First-principles data

Within HSE06 with spin–orbit coupling, the junction between AlAs0.5625Sb0.4375 and In0.875Ga0.125As grown on InP(001) is found to have a conduction-band offset (In0.875Ga0.125As minus AlAs0.5625Sb0.4375) of -0.993 eV, a valence-band offset (AlAs0.5625Sb0.4375 minus In0.875Ga0.125As) of -0.190 eV, a theoretical bandgap of AlAs0.5625Sb0.4375 of 1.553 eV and a theoretical bandgap of In0.875Ga0.125As of 0.369 eV.
the junction between In0.625Al0.375As and In0.3125Ga0.6875As0.75Sb0.25 grown on InP(001) was studied in HSE06 with spin–orbit coupling, where its conduction-band offset (In0.3125Ga0.6875As0.75Sb0.25 minus In0.625Al0.375As) equals -0.221 eV, its valence-band offset (In0.625Al0.375As minus In0.3125Ga0.6875As0.75Sb0.25) equals -0.433 eV, its theoretical bandgap of In0.625Al0.375As equals 1.149 eV and its theoretical bandgap of In0.3125Ga0.6875As0.75Sb0.25 equals 0.495 eV.
the junction between Ge and Si0.125Ge0.84375Sn0.03125 grown on Ge(001) was studied in HSE06 with spin–orbit coupling, where its conduction-band offset (Si0.125Ge0.84375Sn0.03125 minus Ge) equals 0.0169 eV, its valence-band offset (Ge minus Si0.125Ge0.84375Sn0.03125) equals 0.0507 eV, its theoretical bandgap of Ge equals 0.716 eV and its theoretical bandgap of Si0.125Ge0.84375Sn0.03125 equals 0.783 eV.
the junction between Si and Ge0.875Sn0.125 grown on Ge(110) was studied in HSE06 with spin–orbit coupling, where its conduction-band offset (Ge0.875Sn0.125 minus Si) equals 0.255 eV, its valence-band offset (Si minus Ge0.875Sn0.125) equals -0.835 eV, its theoretical bandgap of Si equals 0.845 eV and its theoretical bandgap of Ge0.875Sn0.125 equals 0.266 eV.